DFT results

We ran HSE06 on Ti4CdSiC2 (P-6m2) (on the lattice of Ti4InSiC2) and found that its bulk modulus K is 152 GPa.
We ran PBEsol on Ca2Ni4AgP3 (P-4m2) and found that its bulk modulus K is 129 GPa.